MgMoO$_4$·H$_2$O (P$\bar{1}$, #2), Mn$_\text{Mg}$ / r2SCAN with HSE06 band edges / ZPL position for electron capture by a center of charge +1: 3.08 eV / lattice reorganization energy λ (e⁻ capture, initial q = +1): 1.17 eV / average phonon energy for electron capture in charge state +1: 78 meV / lower-bound estimate of the Huang–Rhys parameter S for electron trapping in charge state +1: 15.1 / classical nonradiative multiphonon (NMP) barrier for electron capture in charge state +1: 0.78 eV / emission maximum assuming radiative electron capture by a center of charge +1: 1.91 eV
PrEuCuS3 (Pnma) / r²SCAN / compression modulus: 71 GPa
Cu$_2$CdGeSe$_2$S$_2$ (Fmm2, #42), conduction electrons / HSE06 + spin-orbit coupling / S at carrier concentration 1e+18 cm⁻³ and T = 300 K: -248 uV/K / S at carrier concentration 1e+19 cm⁻³ and T = 300 K: -93 uV/K / S at carrier concentration 1e+20 cm⁻³ and T = 300 K: -27 uV/K
Li3Cu2HP4O14 (P-1) / r2SCAN+U / ΔE$_{hull}$: 31 meV per atom / ρ: 3.08 g/cm3